Ca3 Mg1 (Pm-3m)
functional: PET-OMat-S (machine-learned potential)
lowest q = 0 optical phonon frequency ν<sub>opt</sub> (minus sign if imaginary): 122.0 1/cm

Be2 S5 Se2 Zn5 (R3m)
functional: PET-OMat-S (machine-learned potential)
lowest q = 0 optical phonon frequency ν<sub>opt</sub> (minus sign if imaginary): 35.67 1/cm

As3 Bi1 Ga1 In3 (R3m)
functional: r²SCAN
remark: metallic, and in good metals electrons carry most of the heat; the lattice part leaves out scattering by electrons, so may be too high
lowest q = 0 optical phonon frequency ν<sub>opt</sub> (minus sign if imaginary): 30.06 1/cm
direction-averaged lattice contribution to the thermal conductivity at room temperature: 11.47 W/(m·K)
κ<sub>L</sub> along the c axis at room temperature: 8.919 W/(m·K)
direction-averaged lattice contribution to the thermal conductivity at room temperature with every element isotopically pure: 11.50 W/(m·K)

Ru2 Si4 Ti1 V1 (P4/mmm), on the lattice of TiVNi2Si4
functional: PET-OMat-S (machine-learned potential)
lowest q = 0 optical phonon frequency ν<sub>opt</sub> (minus sign if imaginary): -44.32 1/cm

Mo1 Nb2 Ta1 (Immm)
functional: PET-MAD-S 1.6 (machine-learned potential)
lowest q = 0 optical phonon frequency ν<sub>opt</sub> (minus sign if imaginary): 125.9 1/cm

Ba2 Co1 Ga1 (R3m), +1% uniaxial strain along [11-20]
functional: rev-vdW-DF2
lowest q = 0 optical phonon frequency ν<sub>opt</sub> (minus sign if imaginary): 37.63 1/cm

Cu2 S4 Sn1 Zn1 (P-42m)
functional: LDA
lowest q = 0 optical phonon frequency ν<sub>opt</sub> (minus sign if imaginary): 67.93 1/cm

Mg1 Te1 (R-3m), +2% uniaxial strain along [11-20], other dimensions held
functional: vdW-DF
lowest q = 0 optical phonon frequency ν<sub>opt</sub> (minus sign if imaginary): 55.19 1/cm

Al6 N5 P1 (P31m), -1.2% biaxial strain in the (0001) plane
functional: GGA-PBEsol
lowest q = 0 optical phonon frequency ν<sub>opt</sub> (minus sign if imaginary): 193.1 1/cm
direction-averaged lattice contribution to the thermal conductivity at room temperature: 75.90 W/(m·K)
300 K lattice thermal conductivity (LTC) transverse to the c axis: 73.91 W/(m·K)
κ<sub>L</sub> along the c axis at room temperature: 79.89 W/(m·K)
direction-averaged lattice contribution to the thermal conductivity at room temperature with every element isotopically pure: 75.93 W/(m·K)

Cu6 S4 Se4 Sn1 W1 (Imm2), +1.6% biaxial strain in the (010) plane
functional: HSE06
lowest q = 0 optical phonon frequency ν<sub>opt</sub> (minus sign if imaginary): 50.70 1/cm

Ga1 La1 Zn1 (P6<sub>3</sub>/mmc)
functional: PET-OMat-S (machine-learned potential)
lowest q = 0 optical phonon frequency ν<sub>opt</sub> (minus sign if imaginary): -82.43 1/cm

inverse Heusler Fe<sub>2</sub>CoSi (F-43m), +1.5% biaxial strain in the (001) plane
functional: HSE06
remark: doubtful: the run may have ended in a false, metastable or unconverged electronic or spin state
lowest q = 0 optical phonon frequency ν<sub>opt</sub> (minus sign if imaginary): -501.4 1/cm

Co2NiSi3P6 (C2)
functional: GGA-PBEsol
lowest q = 0 optical phonon frequency ν<sub>opt</sub> (minus sign if imaginary): 52.48 1/cm

Ba3 Mg1 O1 (Pm-3m), -1% biaxial strain in the (001) plane
functional: HSE06
lowest q = 0 optical phonon frequency ν<sub>opt</sub> (minus sign if imaginary): -67.03 1/cm

Cu1 F6 Sn1 (P-1), -4.5% uniaxial strain along [010]
functional: GGA-PBEsol
lowest q = 0 optical phonon frequency ν<sub>opt</sub> (minus sign if imaginary): 103.6 1/cm

Ag1 F6 Sb1 (R-3)
functional: r²SCAN
remark: doubtful: it relaxed to a cell whose proportions differ from the given one's by over 8%
lowest q = 0 optical phonon frequency ν<sub>opt</sub> (minus sign if imaginary): 75.77 1/cm
relative permittivity ε<sub>r</sub> (electronic contribution, averaged over directions): 2.257
static refractive index n(0) averaged over directions: 1.502